DFT results

With r²SCAN + spin-orbit coupling, we obtain for C8H12N2O8Zn (P21/c) a magnitude of the valence-band spin splitting of 0.00 meV, a valence-band spin-splitting coefficient α of 0.00 eV Å, a spin-orbit-induced spin splitting in the conduction band of 0.00 meV and a coefficient α of the linear-in-k spin splitting in the conduction band of 0.00 eV Å. With r²SCAN + spin-orbit coupling, we obtain for Br2ClSc (C2/m) a magnitude of the valence-band spin splitting of 0.00 meV, a valence-band spin-splitting coefficient α of 0.00 eV Å, a spin-orbit-induced spin splitting in the conduction band of 0.00 meV and a coefficient α of the linear-in-k spin splitting in the conduction band of 0.00 eV Å. With r²SCAN + spin-orbit coupling, we obtain for NaCaInBr6 (P-31c) a magnitude of the valence-band spin splitting of 0.00 meV, a valence-band spin-splitting coefficient α of 0.00 eV Å, a spin-orbit-induced spin splitting in the conduction band of 0.00 meV and a coefficient α of the linear-in-k spin splitting in the conduction band of 0.00 eV Å. Calculations on KNa2NpO5 (Immm) with r²SCAN + spin-orbit coupling yield a magnitude of the valence-band spin splitting of 0.00 meV, a valence-band spin-splitting coefficient α of 0.00 eV Å, a spin-orbit-induced spin splitting in the conduction band of 0.00 meV and a coefficient α of the linear-in-k spin splitting in the conduction band of 0.00 eV Å. With r²SCAN + spin-orbit coupling, we obtain for Rb2SnTe3 (P-1) a magnitude of the valence-band spin splitting of 0.00 meV, a valence-band spin-splitting coefficient α of 0.00 eV Å, a spin-orbit-induced spin splitting in the conduction band of 0.00 meV and a coefficient α of the linear-in-k spin splitting in the conduction band of 0.00 eV Å. With r²SCAN + spin-orbit coupling, we obtain for C16H13NO4S (P-1) a magnitude of the valence-band spin splitting of 0.00 meV, a valence-band spin-splitting coefficient α of 0.00 eV Å, a spin-orbit-induced spin splitting in the conduction band of 0.00 meV and a coefficient α of the linear-in-k spin splitting in the conduction band of 0.00 eV Å. With r²SCAN + spin-orbit coupling, we obtain for Br2CaClK (Cmcm) a magnitude of the valence-band spin splitting of 0.00 meV, a valence-band spin-splitting coefficient α of 0.00 eV Å, a spin-orbit-induced spin splitting in the conduction band of 0.00 meV and a coefficient α of the linear-in-k spin splitting in the conduction band of 0.00 eV Å. With r²SCAN + spin-orbit coupling, we obtain for CdCl6Hf (P-31c) a magnitude of the valence-band spin splitting of 0.00 meV, a valence-band spin-splitting coefficient α of 0.00 eV Å, a spin-orbit-induced spin splitting in the conduction band of 0.00 meV and a coefficient α of the linear-in-k spin splitting in the conduction band of 0.00 eV Å. With r²SCAN + spin-orbit coupling, we obtain for C10H10B2N4 (P21/m) a magnitude of the valence-band spin splitting of 0.00 meV, a valence-band spin-splitting coefficient α of 0.00 eV Å, a spin-orbit-induced spin splitting in the conduction band of 0.00 meV and a coefficient α of the linear-in-k spin splitting in the conduction band of 0.00 eV Å. With r²SCAN + spin-orbit coupling, we obtain for Cd2Rb2SrTe4 (C2/m) a magnitude of the valence-band spin splitting of 0.00 meV, a valence-band spin-splitting coefficient α of 0.00 eV Å, a spin-orbit-induced spin splitting in the conduction band of 0.00 meV and a coefficient α of the linear-in-k spin splitting in the conduction band of 0.00 eV Å. With r²SCAN + spin-orbit coupling, we obtain for F2Pd (P21/c) a magnitude of the valence-band spin splitting of 0.00 meV, a valence-band spin-splitting coefficient α of 0.00 eV Å, a spin-orbit-induced spin splitting in the conduction band of 0.00 meV and a coefficient α of the linear-in-k spin splitting in the conduction band of 0.00 eV Å. With r²SCAN + spin-orbit coupling, we obtain for Cs3S8Sc3Sn (R-3m) a magnitude of the valence-band spin splitting of 0.00 meV, a valence-band spin-splitting coefficient α of 0.00 eV Å, a spin-orbit-induced spin splitting in the conduction band of 0.00 meV and a coefficient α of the linear-in-k spin splitting in the conduction band of 0.00 eV Å. Calculations on 2H-WTe2 (P63/mmc) with r²SCAN + spin-orbit coupling yield a magnitude of the valence-band spin splitting of 0.00 meV, a valence-band spin-splitting coefficient α of 0.00 eV Å, a spin-orbit-induced spin splitting in the conduction band of 0.00 meV and a coefficient α of the linear-in-k spin splitting in the conduction band of 0.00 eV Å. Calculations on PRbSe6 (Pca21) with r²SCAN + spin-orbit coupling yield a magnitude of the valence-band spin splitting of 18 meV and a spin-orbit-induced spin splitting in the conduction band of 16 meV. With r²SCAN + spin-orbit coupling, we obtain for CsI4In (P21/c) a magnitude of the valence-band spin splitting of 0.00 meV, a valence-band spin-splitting coefficient α of 0.00 eV Å, a spin-orbit-induced spin splitting in the conduction band of 0.00 meV and a coefficient α of the linear-in-k spin splitting in the conduction band of 0.00 eV Å. Calculations on InTe2Y (P2/m) with r²SCAN + spin-orbit coupling yield a magnitude of the valence-band spin splitting of 0.00 meV, a valence-band spin-splitting coefficient α of 0.00 eV Å, a spin-orbit-induced spin splitting in the conduction band of 0.00 meV and a coefficient α of the linear-in-k spin splitting in the conduction band of 0.00 eV Å. Calculations on C16H13N3O5S (P-1) with r²SCAN + spin-orbit coupling yield a magnitude of the valence-band spin splitting of 0.00 meV, a valence-band spin-splitting coefficient α of 0.00 eV Å, a spin-orbit-induced spin splitting in the conduction band of 0.00 meV and a coefficient α of the linear-in-k spin splitting in the conduction band of 0.00 eV Å. Calculations on Cs3O(NO2) (I4cm) with r²SCAN + spin-orbit coupling yield a magnitude of the valence-band spin splitting of 14 meV and a spin-orbit-induced spin splitting in the conduction band of 0.00 meV. With r²SCAN + spin-orbit coupling, we obtain for C14H14N2O4 (P-1) a magnitude of the valence-band spin splitting of 0.00 meV, a valence-band spin-splitting coefficient α of 0.00 eV Å, a spin-orbit-induced spin splitting in the conduction band of 0.00 meV and a coefficient α of the linear-in-k spin splitting in the conduction band of 0.00 eV Å. With r²SCAN + spin-orbit coupling, we obtain for Cl6SrZr (R-3) a magnitude of the valence-band spin splitting of 0.00 meV, a valence-band spin-splitting coefficient α of 0.00 eV Å, a spin-orbit-induced spin splitting in the conduction band of 0.00 meV and a coefficient α of the linear-in-k spin splitting in the conduction band of 0.00 eV Å. With r²SCAN + spin-orbit coupling, we obtain for LiF3 (R-3m) a magnitude of the valence-band spin splitting of 0.00 meV, a valence-band spin-splitting coefficient α of 0.00 eV Å, a spin-orbit-induced spin splitting in the conduction band of 0.00 meV and a coefficient α of the linear-in-k spin splitting in the conduction band of 0.00 eV Å. Calculations on RbS4TlW (P21/m) with r²SCAN + spin-orbit coupling yield a magnitude of the valence-band spin splitting of 0.00 meV, a valence-band spin-splitting coefficient α of 0.00 eV Å, a spin-orbit-induced spin splitting in the conduction band of 0.00 meV and a coefficient α of the linear-in-k spin splitting in the conduction band of 0.00 eV Å. With r²SCAN + spin-orbit coupling, we obtain for C22H25NO5S (P1) a magnitude of the valence-band spin splitting of 0.00 meV and a spin-orbit-induced spin splitting in the conduction band of 0.00 meV. With r²SCAN + spin-orbit coupling, we obtain for AsHRb2Sn (P21/m) a magnitude of the valence-band spin splitting of 0.00 meV, a valence-band spin-splitting coefficient α of 0.00 eV Å, a spin-orbit-induced spin splitting in the conduction band of 0.00 meV and a coefficient α of the linear-in-k spin splitting in the conduction band of 0.00 eV Å. With r²SCAN + spin-orbit coupling, we obtain for At3Fr2K (P-3m1) a magnitude of the valence-band spin splitting of 0.00 meV, a valence-band spin-splitting coefficient α of 0.00 eV Å, a spin-orbit-induced spin splitting in the conduction band of 0.00 meV and a coefficient α of the linear-in-k spin splitting in the conduction band of 0.00 eV Å. With r²SCAN + spin-orbit coupling, we obtain for In7Br9 (Pa-3) a magnitude of the valence-band spin splitting of 0.00 meV, a valence-band spin-splitting coefficient α of 0.00 eV Å, a spin-orbit-induced spin splitting in the conduction band of 0.00 meV and a coefficient α of the linear-in-k spin splitting in the conduction band of 0.00 eV Å. With r²SCAN + spin-orbit coupling, we obtain for wolframite-type MgO4W a magnitude of the valence-band spin splitting of 0.00 meV, a valence-band spin-splitting coefficient α of 0.00 eV Å, a spin-orbit-induced spin splitting in the conduction band of 0.00 meV and a coefficient α of the linear-in-k spin splitting in the conduction band of 0.00 eV Å. With r²SCAN + spin-orbit coupling, we obtain for C6H5N2NaO6 (C2) a magnitude of the valence-band spin splitting of 0.00 meV and a spin-orbit-induced spin splitting in the conduction band of 0.00 meV. Calculations on spinel-type Al2HgSe4 with r²SCAN + spin-orbit coupling yield a magnitude of the valence-band spin splitting of 0.00 meV, a valence-band spin-splitting coefficient α of 0.00 eV Å, a spin-orbit-induced spin splitting in the conduction band of 0.00 meV and a coefficient α of the linear-in-k spin splitting in the conduction band of 0.00 eV Å. Calculations on BaF8PbSr2 (I4/mmm) with r²SCAN + spin-orbit coupling yield a magnitude of the valence-band spin splitting of 0.00 meV, a valence-band spin-splitting coefficient α of 0.00 eV Å, a spin-orbit-induced spin splitting in the conduction band of 0.00 meV and a coefficient α of the linear-in-k spin splitting in the conduction band of 0.00 eV Å. Calculations on Br4ITl (C2/c) with r²SCAN + spin-orbit coupling yield a magnitude of the valence-band spin splitting of 0.00 meV, a valence-band spin-splitting coefficient α of 0.00 eV Å, a spin-orbit-induced spin splitting in the conduction band of 0.00 meV and a coefficient α of the linear-in-k spin splitting in the conduction band of 0.00 eV Å. With r²SCAN + spin-orbit coupling, we obtain for Cl6Na2TlY (R-3) a magnitude of the valence-band spin splitting of 0.00 meV, a valence-band spin-splitting coefficient α of 0.00 eV Å, a spin-orbit-induced spin splitting in the conduction band of 0.00 meV and a coefficient α of the linear-in-k spin splitting in the conduction band of 0.00 eV Å.